Computed values

HfTi₃Si₂C₆ (P3m1, no. 156) by r2SCAN => volume of the conventional unit cell (12 atoms) 151.4 Å³
monteponite (CdO) by PET-MAD-S 1.6 (machine-learned potential) => conventional cell volume 104.1 Å³, number of formula units Z 4
In₂MnZnF₆ (Fm3̄m, no. 225) by PBEsol => volume of the conventional unit cell 575.2 Å³, number of formula units Z 4
MnFeNi₆ (P4/mmm, no. 123) by MACE-MPA-0 (machine-learned potential) => conventional cell volume (Z = 1) 90.41 Å³
LiFeIr₃Al (Amm2, no. 38) by r2SCAN => volume of the unit cell 155.2 Å³, number of atoms in the cell 12
Ba₃Ta₂Se₉ (P2₁/c, no. 14) by r2SCAN+rVV10 => volume of the conventional unit cell 1594 Å³, number of formula units Z 4
InGaAsSb (R3m, no. 160) by PBE => volume of the unit cell (hexagonal axes) 361.2 Å³, number of formula units Z 3
Ga₄TeSeS₂ (Pm, no. 6) by PBEsol => unit cell volume 206.7 Å³, number of formula units Z 1
AuSbPF (P3m1, no. 156) by PBE+D3(BJ) => unit cell volume (4 atoms) 88.08 Å³
SrAg₂S₂ (P3̄m1, no. 164) by WC => volume of the conventional unit cell (Z = 1) 106.9 Å³
SrTiPt (P4/nmm, no. 129) by r2SCAN => volume of the unit cell 149.5 Å³, number of formula units Z 2, volume per atom 24.91 Å³
CaTi₂Mn₂O₉ (Pmmn, no. 59) by PBE+U => unit-cell volume (Z = 2) 349.4 Å³, volume per atom 12.48 Å³